First-principles data

Task: estimate the r2SCAN result for CoGa$_3$Pt$_4$Y$_2$ [P$\bar{4}$m2].
Answer: energy above the convex hull 72 meV/atom, cohesive energy E$_c$ 5.35 eV atom⁻¹, Fermi-level density of states 0.46 per eV per atom, bare Sommerfeld coefficient 10.8 mJ/(mol K²), crystallographic density D$_x$ 11.34 g/cc and ΔH$_f$ (incl. SOC) -0.911 eV atom⁻¹

Q: What does r2SCAN give for Pt$_4$Sr$_3$Zn$_7$ [C2/m]?
A: The energy above the convex hull is 48 meV/atom, the cohesive energy E$_c$ is 3.36 eV atom⁻¹, the Fermi-level density of states is 0.42 per eV per atom, the bare Sommerfeld coefficient is 14.0 mJ/(mol K²), the crystallographic density D$_x$ is 9.10 g/cc and the ΔH$_f$ (incl. SOC) is -0.591 eV atom⁻¹.

Task: estimate the r2SCAN+rVV10 result for Sc3In3HfSe8 [R-3m].
Answer: C$_V$,m at 50 K 159 J/(mol K), C$_V$,m at 100 K 276 J/(mol K), C$_V$,m at 200 K 344 J/(mol K), C$_V$,m at 298 K 360 J/(mol K), C$_V$,m at 600 K 370 J/(mol K) and C$_V$,m at 1000 K 374 J/(mol K)

Q: What does r2SCAN give for SmPd2Al3 [P6/mmm]?
A: The energy above the convex hull is 0.0 meV/atom, the Fermi-level density of states is 0.40 per eV per atom, the bare Sommerfeld coefficient is 5.64 mJ/(mol K²) and the crystallographic density D$_x$ is 6.91 g/cc.